Computed values

crystal  space group  method  remark  energy given off on taking up O2 [eV per molecule]
Mo2S7  P3, no. 143  r2SCAN+rVV10  the crystal is unstable  3.76